Computed values

r²SCAN gives monoclinic AsB2Pd8 (space group C2/m) an ε_2 at 3 eV excluding the intraband (Drude) term of 12 and an ε_2 at 5 eV excluding the intraband (Drude) term of 7.1.
r²SCAN gives SrNi5Ge3 (space group Cmcm) an ε_2 at 0.5 eV excluding the intraband (Drude) term of 71, an ε_2 at 0.75 eV excluding the intraband (Drude) term of 47, an ε_2 at 1 eV excluding the intraband (Drude) term of 42, an ε_2 at 1.25 eV excluding the intraband (Drude) term of 32, an ε_2 at 1.5 eV excluding the intraband (Drude) term of 25 and an ε_2 at 2 eV excluding the intraband (Drude) term of 16.